Calculated properties

crystal & symmetry & theory & remark & result \\
\hline
rhombohedral AuPd$_4$ & No. 166 & DFT (r2SCAN) & - & unit-cell volume (hexagonal axes) 231.6 Å³; number of atoms in the cell 15; volume per atom 15.44 Å³ \\
monoclinic Ir$_2$CoNi$_5$Si$_8$ & No. 6 & GFN1-xTB (tight binding) & doubtful: it relaxed to a cell whose proportions differ from the given one's by over 8% & unit-cell volume 224.7 Å³; number of formula units Z 1 \\
tetragonal MgZnS$_2$ & No. 115 & DFT (r2SCAN) & - & unit-cell volume 84.36 Å³; number of formula units Z 1 \\
monoclinic C$_{20}$H$_{18}$Cr & No. 14 & r2SCAN+rVV10 & - & unit-cell volume 747.2 Å³; number of formula units Z 2 \\